compound	symmetry	system	theory	result
KNb2O5	I-4m2, no. 119	wavelength: 633, thickness: 10	PBEsol	least plasma energy over polarisations 0.18 eV; ratio of the second-greatest to the greatest of the three principal plasma energies 1; width of the clear window above the lowest plasmon 1.18 eV; reflectance at 633 nm 11 %; plasmonic quality −ε1/ε2 at 633 nm 0.00; lightness L* 43
CsRbAu	Cmcm, no. 63	-	r2SCAN	least plasma energy over polarisations 0.75 eV; share of sunlight that a flat surface absorbs 68 %; transmittance of daylight through a film 200 nm thick 23 %; ratio of the second-greatest to the greatest of the three principal plasma energies 0.99
Ba2CaHg	P4/mmm, no. 123	-	r2SCAN	least plasma energy over polarisations 3.06 eV; share of sunlight that a flat surface absorbs 38 %; plasmonic quality −ε1/ε2 at 555 nm 1.09; reflectance at 555 nm 66 %; transmittance of daylight through a film 10 nm thick 49 %; contrast of the reflectance between polarisations at 555 nm 5 points
Ta2W5Ru	P4/mmm, no. 123	wavelength: 633, thickness: 10	PBE	least plasma energy over polarisations 3.95 eV; reflectance at 633 nm 56 %; plasmonic quality −ε1/ε2 at 633 nm 0.00; lightness L* 80; redness a* 0.00; yellowness b* 1
BaAuO2	P4/mmm, no. 123	-	r²SCAN+rVV10	least plasma energy over polarisations 0.37 eV; share of sunlight that a flat surface absorbs 51 %; plasmonic quality −ε1/ε2 at 633 nm 0.00; reflectance at 633 nm 47 %
Li2TaN2	P-3m1, no. 164	-	r²SCAN+rVV10	least plasma energy over polarisations 1.14 eV; share of sunlight that a flat surface absorbs 50 %; plasmonic quality −ε1/ε2 at 633 nm 0.00; reflectance at 633 nm 51 %
LiRaPo3	Cmcm, no. 63	-	r²SCAN+rVV10	least plasma energy over polarisations 0.04 eV; share of sunlight that a flat surface absorbs 41 %; plasmonic quality −ε1/ε2 at 555 nm 1.66; reflectance at 555 nm 68 %; transmittance of daylight through a film 10 nm thick 87 %; contrast of the reflectance between polarisations at 555 nm 65 points
PdPtAl4	P4/mmm, no. 123	-	r2SCAN	least plasma energy over polarisations 7.90 eV; share of sunlight that a flat surface absorbs 17 %; plasmonic quality −ε1/ε2 at 633 nm 4.15; reflectance at 633 nm 90 %; transmittance of daylight through a film 10 nm thick 57 %
K5As4	C2/m	-	r2SCAN	least plasma energy over polarisations 0.33 eV; share of sunlight that a flat surface absorbs 78 %; plasmonic quality −ε1/ε2 at 633 nm 0.00; reflectance at 633 nm 20 %; transmittance of daylight through a film 10 nm thick 65 %; contrast of the reflectance between polarisations at 633 nm 18 points
TlCu4Te4	C2/m, no. 12	-	r²SCAN+rVV10	least plasma energy over polarisations 1.15 eV; share of sunlight that a flat surface absorbs 54 %; plasmonic quality −ε1/ε2 at 633 nm 0.00; reflectance at 633 nm 30 %; transmittance of daylight through a film 10 nm thick 71 %; contrast of the reflectance between polarisations at 633 nm 29 points
Na3MgP	P4/nmm, no. 129	-	r²SCAN+rVV10	least plasma energy over polarisations 1.09 eV; share of sunlight that a flat surface absorbs 50 %; plasmonic quality −ε1/ε2 at 633 nm 1.35; reflectance at 633 nm 39 %; transmittance of daylight through a film 10 nm thick 78 %; contrast of the reflectance between polarisations at 633 nm 66 points
ordered W0.8Mo0.2	I4/m, no. 87	wavelength: 633, thickness: 10	r2SCAN	least plasma energy over polarisations 7.34 eV; reflectance at 633 nm 55 %; plasmonic quality −ε1/ε2 at 633 nm 0.00; lightness L* 80; redness a* -2; yellowness b* 3
LuPt	Cmcm	wavelength: 633, thickness: 10	PBEsol	least plasma energy over polarisations 4.27 eV; ratio of the second-greatest to the greatest of the three principal plasma energies 0.81; reflectance at 633 nm 56 %; plasmonic quality −ε1/ε2 at 633 nm 0.03; lightness L* 78; redness a* 1
Sc4Se4S	P-1, no. 2	-	r2SCAN	least plasma energy over polarisations 2.30 eV; share of sunlight that a flat surface absorbs 64 %; transmittance of daylight through a film 200 nm thick 11 %
PdSeCl	P42/mmc	wavelength: 633, thickness: 10	r²SCAN+rVV10	least plasma energy over polarisations 0.98 eV; width of the clear window above the lowest plasmon 0.00 eV; reflectance at 633 nm 56 %; plasmonic quality −ε1/ε2 at 633 nm 0.00; lightness L* 79; redness a* 0.00
NbNiTe2	Pmna	-	r2SCAN	least plasma energy over polarisations 0.93 eV; plasmonic quality −ε1/ε2 at 633 nm 0.00; ratio of the second-greatest to the greatest of the three principal plasma energies 0.43; mean ε2 of the transitions between bands from 800 to 2500 nm 11.8
Ca2BrF2	I4/mmm, no. 139	-	r2SCAN	least plasma energy over polarisations 0.00 eV; share of sunlight that a flat surface absorbs 75 %; plasmonic quality −ε1/ε2 at 1550 nm 0.71; reflectance at 1550 nm 49 %; contrast of the reflectance between polarisations at 1550 nm 56 points
KCu2S2	I4/mmm, no. 139	wavelength: 1064, thickness: 10	PBEsol	least plasma energy over polarisations 1.42 eV; ratio of the second-greatest to the greatest of the three principal plasma energies 1; width of the clear window above the lowest plasmon 0.53 eV; reflectance at 1064 nm 59 %; plasmonic quality −ε1/ε2 at 1064 nm 2.09; lightness L* 53
Ti3SnC	Pm-3m, no. 221	wavelength: 450, thickness: 10	PBEsol	least plasma energy over polarisations 1.94 eV; reflectance at 450 nm 51 %; plasmonic quality −ε1/ε2 at 450 nm 0.00; lightness L* 74; redness a* 7; yellowness b* -3
SrInN	P4/nmm	wavelength: 633, thickness: 10	r²SCAN+rVV10	least plasma energy over polarisations 1.56 eV; reflectance at 633 nm 35 %; plasmonic quality −ε1/ε2 at 633 nm 0.00; lightness L* 63; redness a* 9; yellowness b* -3
Li12Zn3Al3Sn2	R3m, no. 160	-	r2SCAN	least plasma energy over polarisations 3.71 eV; share of sunlight that a flat surface absorbs 35 %; plasmonic quality −ε1/ε2 at 800 nm 2.70; reflectance at 800 nm 84 %; transmittance of daylight through a film 10 nm thick 67 %; contrast of the reflectance between polarisations at 800 nm 7 points
SrNi2As2	I4/mmm, no. 139	wavelength: 633, thickness: 10	PBEsol	least plasma energy over polarisations 4.26 eV; ratio of the second-greatest to the greatest of the three principal plasma energies 0.83; width of the clear window above the lowest plasmon 0.00 eV; reflectance at 633 nm 55 %; plasmonic quality −ε1/ε2 at 633 nm 0.19; lightness L* 75
BaCu9P2	I4/mmm, no. 139	wavelength: 800, thickness: 10	r2SCAN	least plasma energy over polarisations 2.55 eV; ratio of the second-greatest to the greatest of the three principal plasma energies 1; reflectance at 800 nm 83 %; plasmonic quality −ε1/ε2 at 800 nm 2.47; lightness L* 74; redness a* 5
BaRhH2	P4/mmm, no. 123	wavelength: 633, thickness: 10	r²SCAN+rVV10	least plasma energy over polarisations 2.38 eV; reflectance at 633 nm 42 %; plasmonic quality −ε1/ε2 at 633 nm 0.00; lightness L* 68; redness a* 3; yellowness b* 7
PbMo6S8	R-3	wavelength: 555, thickness: 200	r2SCAN	least plasma energy over polarisations 1.17 eV; ratio of the second-greatest to the greatest of the three principal plasma energies 0.76; reflectance at 555 nm 43 %; plasmonic quality −ε1/ε2 at 555 nm 0.00; lightness L* 71; redness a* 0.00
ordered K0.5Na0.5Bi	P4/mmm, no. 123	-	r²SCAN+rVV10	least plasma energy over polarisations 1.97 eV; share of sunlight that a flat surface absorbs 29 %; plasmonic quality −ε1/ε2 at 555 nm 7.27; reflectance at 555 nm 71 %; contrast of the reflectance between polarisations at 555 nm 75 points
LiGeSb	F-43m, no. 216	wavelength: 250, thickness: 10	r2SCAN	least plasma energy over polarisations 3.71 eV; energy of the lowest plasmon 5.05 eV; width of the clear window above the lowest plasmon 0.12 eV; lightness L* 96; redness a* 0.00; yellowness b* 0.00
Ca2PdIn	Fm-3m	wavelength: 633, thickness: 10	PBE	least plasma energy over polarisations 5.91 eV; reflectance at 633 nm 41 %; plasmonic quality −ε1/ε2 at 633 nm 0.43; lightness L* 66; redness a* 5; yellowness b* -10
γ′-TiCo3	-	wavelength: 633, thickness: 10	r2SCAN	least plasma energy over polarisations 4.65 eV; reflectance at 633 nm 62 %; plasmonic quality −ε1/ε2 at 633 nm 0.00; lightness L* 85; redness a* -3; yellowness b* 3
Th2Pd2Se	I4/mmm, no. 139	wavelength: 633, thickness: 10	r²SCAN+rVV10	least plasma energy over polarisations 0.90 eV; reflectance at 633 nm 52 %; plasmonic quality −ε1/ε2 at 633 nm 0.08; lightness L* 74; redness a* 3; yellowness b* 4
Sc5Mo4Ru6	I4/mmm, no. 139	wavelength: 633, thickness: 10	PBEsol	least plasma energy over polarisations 1.69 eV; ratio of the second-greatest to the greatest of the three principal plasma energies 1; reflectance at 633 nm 57 %; plasmonic quality −ε1/ε2 at 633 nm 0.05; lightness L* 80; redness a* -1
D03 Cu3Sn	-	-	r2SCAN	least plasma energy over polarisations 7.85 eV; share of sunlight that a flat surface absorbs 31 %; plasmonic quality −ε1/ε2 at 633 nm 0.00; reflectance at 633 nm 58 %; share of daylight that a film 10 nm thick passes 17 %